DFT results

the indium gallium aluminum oxide In₂GaAlO₆ (Pna2₁) was studied in DFT (r2SCAN), where its unit cell volume equals 467.6 Å³ and its number of formula units Z equals 4. FeRu intermetallic (Fd3̄m) was studied in optB88-vdW (remark: not the ground state), where its cell volume V (32 atoms) equals 409.3 Å³ and its volume per atom equals 12.79 Å³. Bi₂Sb₂Se₃Te₃ (C2/m) was studied in SevenNet-l3i5+D3(BJ) (machine-learned potential), where its conventional cell volume (20 atoms) equals 599.9 Å³. the indium aluminum zinc oxide InAlZnO₄ (R3m) was studied in DFT-PBEsol, where its volume of the unit cell (hexagonal axes) equals 234.9 Å³ and its number of formula units Z equals 3. Within DFT (r2SCAN), the zinc thorium tungsten oxide ZnThWO₆ (P1̄) is found to have a unit-cell volume (18 atoms) of 244.4 Å³ and a volume per atom of 13.58 Å³. Al4AsSbBi2 (P2/m) was studied in PET-MAD-S 1.6 (machine-learned potential), where its cell volume (8 atoms) equals 187.1 Å³. BaCaAl4O8 (Pm) was studied in DFT (r2SCAN), where its cell volume V equals 158.0 Å³ and its number of atoms in the cell equals 14. Within rev-vdW-DF2, the lead zinc titanium oxide PbZnTiO₄ (I4mm) is found to have a unit-cell volume (14 atoms) of 188.3 Å³ and a volume per atom of 13.45 Å³.